DFT results

crystal; space group; theory; colour CIELAB (L*); colour CIELAB (a*); colour CIELAB (b*); colour CIELAB (C*)
Cr5Ti; Cmmm; r²SCAN; 77; 3; 2; 3